HSE06 with r2SCAN's spin-orbit shift run on MoSSe/GeS van der Waals heterostructure finished: theoretical E_g(GeS) = 2.38 eV, theoretical E_g(MoSSe) = 1.94 eV
HSE06 with r2SCAN's spin-orbit shift run on ZrSSe/SiH van der Waals heterostructure (remark: unreliable, as it has next to no gap) finished: theoretical E_g(SiH) = 2.91 eV, theoretical E_g(ZrSSe) = 1.38 eV